{"formula": "H3CO–Si–CH2–Si–NH2 surface dimer under −1% strain", "xc": "VASP (PBE, initial state)", "N(1s) core-electron binding energy shift [eV]": -0.51, "right-atom Si 2p BE shift [eV]": 0.07}
{"formula": "dimer structure with H2N–Si–NH–Si(O)–H bonding", "xc": "Quantum ESPRESSO (PBE, equivalent core)", "N(1s) core-electron binding energy shift [eV]": -0.01, "ΔE_B(Si 2p) of the left atom [eV]": 1.24, "right-atom Si 2p BE shift [eV]": 1.40}